Calculated properties

- NaTlCa2I6 (R3): r2SCAN+rVV10 mean Bader charge (Na) 0.87 e, mean Bader charge (Tl) 0.60 e, mean Bader charge (Ca) 1.53 e, mean Bader charge (I) -0.76 e
- K2Te4O9 (P21/c): r2SCAN meta-GGA mean Bader charge (K) 0.88 e, mean Bader charge (Te) 2.36 e, mean Bader charge (O) -1.24 e
- RhPtIn<sub>2</sub> (#123): r2SCAN meta-GGA mean Bader charge (Rh) -0.56 e, mean Bader charge (Pt) -0.99 e, mean Bader charge (In) 0.78 e
- Ni<sub>2</sub>Rh<sub>5</sub>Pt (#139): r2SCAN meta-GGA mean Bader charge (Ni) 0.33 e, mean Bader charge (Rh) -0.05 e, mean Bader charge (Pt) -0.42 e
- Ba2MnBr6 (P21/c): r2SCAN+U+rVV10 mean Bader charge (Ba) 1.58 e, mean Bader charge (Mn) 1.34 e, mean Bader charge (Br) -0.75 e
- Y2FeCo3 (P63/mmc): r2SCAN meta-GGA mean Bader charge (Y) 1.45 e, mean Bader charge (Fe) -0.44 e, mean Bader charge (Co) -0.82 e
- Fr<sub>2</sub>CuBrCl<sub>3</sub> (#107): r2SCAN+rVV10 mean Bader charge (Fr) 0.86 e, mean Bader charge (Cu) 0.98 e, mean Bader charge (Br) -0.64 e, mean Bader charge (Cl) -0.69 e
- Ge<sub>2</sub>O<sub>3</sub> (#148): r2SCAN+rVV10 mean Bader charge (Ge) 1.96 e, mean Bader charge (O) -1.31 e
- Mg<sub>2</sub>Pt<sub>5</sub>In (#55): r2SCAN meta-GGA mean Bader charge (Mg) 1.65 e, mean Bader charge (Pt) -0.81 e, mean Bader charge (In) 0.75 e
- V4SbTe8 (F-43m): r2SCAN+rVV10 mean Bader charge (V) 1.14 e, mean Bader charge (Sb) 0.39 e, mean Bader charge (Te) -0.62 e
- BiCuS3 (Pnma): r2SCAN meta-GGA mean Bader charge (Bi) 1.35 e, mean Bader charge (Cu) 0.53 e, mean Bader charge (S) -0.63 e
- CsAmSe2 (R-3m): r2SCAN+rVV10 mean Bader charge (Cs) 0.77 e, mean Bader charge (Am) 1.66 e, mean Bader charge (Se) -1.21 e
- ordered SrPd<sub>2</sub>Ge<sub>0.5</sub>Si<sub>1.5</sub> (#115): r2SCAN meta-GGA mean Bader charge (Sr) 1.40 e, mean Bader charge (Pd) -0.86 e, mean Bader charge (Ge) 0.04 e, mean Bader charge (Si) 0.21 e
- VW2Mo (P4/mmm): r2SCAN meta-GGA mean Bader charge (V) 0.81 e, mean Bader charge (W) -0.38 e, mean Bader charge (Mo) -0.05 e
- RaAm(CO<sub>3</sub>)<sub>2</sub>F (#166): r2SCAN meta-GGA mean Bader charge (Ra) 1.75 e, mean Bader charge (Am) 2.25 e, mean Bader charge (C) 2.36 e, mean Bader charge (O) -1.31 e, mean Bader charge (F) -0.83 e
- RbAmO2 (R-3m): r2SCAN meta-GGA mean Bader charge (Rb) 0.80 e, mean Bader charge (Am) 1.96 e, mean Bader charge (O) -1.38 e
- SrY<sub>2</sub>S<sub>4</sub> (#62): r2SCAN meta-GGA mean Bader charge (Sr) 1.56 e, mean Bader charge (Y) 2.04 e, mean Bader charge (S) -1.41 e
- Ag<sub>4</sub>SiSe<sub>4</sub> (#8): r2SCAN meta-GGA mean Bader charge (Ag) 0.34 e, mean Bader charge (Si) 2.14 e, mean Bader charge (Se) -0.88 e
- Y<sub>6</sub>Mg<sub>5</sub>Ge (#65): r2SCAN meta-GGA mean Bader charge (Y) 1.08 e, mean Bader charge (Mg) -0.82 e, mean Bader charge (Ge) -2.41 e
- NiPd<sub>14</sub>Ag (#38): r2SCAN meta-GGA mean Bader charge (Ni) 0.43 e, mean Bader charge (Pd) -0.04 e, mean Bader charge (Ag) 0.11 e
- paralstonite Ba<sub>0.5</sub>Ca<sub>0.5</sub>CO<sub>3</sub>: r2SCAN meta-GGA mean Bader charge (Ba) 1.68 e, mean Bader charge (Ca) 1.68 e, mean Bader charge (C) 2.33 e, mean Bader charge (O) -1.34 e
- Mg<sub>2</sub>Ag<sub>3</sub>Zn (#65): r2SCAN meta-GGA mean Bader charge (Mg) 1.56 e, mean Bader charge (Ag) -1.09 e, mean Bader charge (Zn) 0.15 e
- HgIn<sub>2</sub>ZrBr<sub>6</sub> (#146): r2SCAN+rVV10 mean Bader charge (Hg) 0.02 e, mean Bader charge (In) 0.77 e, mean Bader charge (Zr) 2.25 e, mean Bader charge (Br) -0.63 e
- Sr<sub>2</sub>Zn<sub>15</sub>Al<sub>2</sub> (#166): r2SCAN meta-GGA mean Bader charge (Sr) 1.29 e, mean Bader charge (Zn) -0.22 e, mean Bader charge (Al) 0.35 e
- ZnP<sub>3</sub>O<sub>9</sub> (#9): r2SCAN meta-GGA mean Bader charge (Zn) 1.57 e, mean Bader charge (P) 3.89 e, mean Bader charge (O) -1.47 e
- Y8Se (P-62m): r2SCAN meta-GGA mean Bader charge (Y) 0.26 e, mean Bader charge (Se) -1.67 e
- SrHgTc<sub>2</sub>O<sub>8</sub> (#164): r2SCAN+rVV10 mean Bader charge (Sr) 1.72 e, mean Bader charge (Hg) 0.14 e, mean Bader charge (Tc) 2.62 e, mean Bader charge (O) -0.89 e
- Zr<sub>4</sub>Ti<sub>2</sub>Zn<sub>3</sub>C<sub>3</sub> (#15): r2SCAN meta-GGA mean Bader charge (Zr) 1.63 e, mean Bader charge (Ti) 1.50 e, mean Bader charge (Zn) -1.02 e, mean Bader charge (C) -2.14 e
- scheelite-type sodium bismuth tungstate (#82): r2SCAN meta-GGA mean Bader charge (Na) 0.90 e, mean Bader charge (Bi) 2.16 e, mean Bader charge (W) 2.99 e, mean Bader charge (O) -1.13 e
- SrGa<sub>2</sub>As<sub>2</sub> (#194): r2SCAN meta-GGA mean Bader charge (Sr) 1.40 e, mean Bader charge (Ga) 0.52 e, mean Bader charge (As) -1.22 e
- Ti<sub>6</sub>Rh<sub>5</sub>Zn (#12): r2SCAN meta-GGA mean Bader charge (Ti) 1.36 e, mean Bader charge (Rh) -1.53 e, mean Bader charge (Zn) -0.53 e
- C15H13BrO4 (P-1): r2SCAN+rVV10 mean Bader charge (C) 0.27 e, mean Bader charge (H) 0.07 e, mean Bader charge (O) -1.20 e, mean Bader charge (Br) -0.10 e